Calculated properties

When orthorhombic Zr3N4 is calculated with r2SCANh, the unit cell volume (Z = 4) is 345.8 Å³ and the volume per atom is 12.35 Å³.
When MgVI4 (R-3m, rhombohedral) is calculated with rVV10, the unit cell volume (hexagonal axes, Z = 3) is 603.6 Å³.
We ran r2SCAN on TaCo3Ru4 (P-6m2) and found that its unit cell volume is 105.0 Å³, its number of atoms in the cell is 8 and its volume per atom is 13.13 Å³.
We ran rev-vdW-DF2 on Sr2Au2PSb (Amm2) and found that its unit cell volume is 313.1 Å³ and its number of formula units Z is 2.
We ran PBEsol on CoAs (Cmc21) and found that its unit cell volume (24 atoms) is 317.2 Å³.
We ran r2SCAN on TlCuF3 (I4/mcm, tetragonal) and found that its unit cell volume is 287.8 Å³ and its number of formula units Z is 4.
We ran MEAM (force field) on PtNi2 (P21/m, monoclinic) and found that its unit cell volume is 74.75 Å³, its number of atoms in the cell is 6 and its volume per atom is 12.46 Å³.
We ran EAM (force field) on TiMo2Pt (P42/mmc, tetragonal) and found that its unit cell volume (Z = 2) is 130.9 Å³.
When C2H9N4O4Sb (Cc, monoclinic) is calculated with r2SCAN+D3(BJ), the unit cell volume is 756.9 Å³ and the number of atoms in the cell is 80.
We ran PET-MAD-S 1.6 (machine-learned potential) on ordered BeTe0.75Se0.25 (Amm2, orthorhombic) and found that its unit cell volume (16 atoms) is 355.9 Å³.
When chalcopyrite ZnSiN2 is calculated with r2SCANh, the unit cell volume (Z = 4) is 162.7 Å³.
We ran MACE-MPA-0 (machine-learned potential) on LiRh (P-6m2, hexagonal) and found that its unit cell volume (Z = 1) is 26.76 Å³.
When ScTiO (P4/nmm, tetragonal) is calculated with PBEsol, the unit cell volume (Z = 2) is 77.70 Å³.
We ran RPBE on Ca2SbF (P4/mmm, tetragonal) and found that its unit cell volume is 105.0 Å³ and its number of atoms in the cell is 4.
We ran PBE on ScCo6AsP3 (P-6m2, hexagonal) and found that its unit cell volume (Z = 1) is 130.8 Å³ and its volume per atom is 11.89 Å³.
When Hf3Ta2Si3 (P63/mcm) is calculated with PBE, the unit cell volume (Z = 2) is 280.6 Å³.
When ZnIn3AsTe4 (P1, triclinic) is calculated with HSE06, the unit cell volume is 297.4 Å³ and the number of atoms in the cell is 9.
When InGaAsP (Cm) is calculated with vdW-DF-C09, the unit cell volume is 393.6 Å³ and the number of formula units Z is 4.
When alpha-Fe2O3 (R-3c) is calculated with PBEsol, the unit cell volume (hexagonal axes) is 285.9 Å³ and the number of formula units Z is 6.
We ran r2SCAN on Ca6Rh2In (Immm, orthorhombic) and found that its unit cell volume is 1014 Å³ and its number of atoms in the cell is 36.
We ran r2SCAN on ZnIn (P63/mmc, hexagonal) and found that its unit cell volume (4 atoms) is 84.20 Å³.
We ran vdW-DF on Ti3Rh (Cmcm, orthorhombic) and found that its unit cell volume (Z = 4) is 261.8 Å³.
When Ca2AuO2Cl (R-3m, rhombohedral) is calculated with r2SCAN, the unit cell volume (hexagonal axes) is 339.8 Å³ and the number of atoms in the cell is 18.
When bcc Ag is calculated with PBEsol, the unit cell volume is 33.65 Å³ and the number of atoms in the cell is 2.